Task: estimate the a fit to the RPA's screening (on r²SCAN's bands) result for ordered CdTe₀.₂₅Se₀.₇₅ (#25).
Answer: inverse screening radius 1.16 Å⁻¹

Task: estimate the a fit to the RPA's screening (on r²SCAN's bands) result for Sr₂CaTi₃O₉ (#123).
Answer: inverse screening radius 1.42 Å⁻¹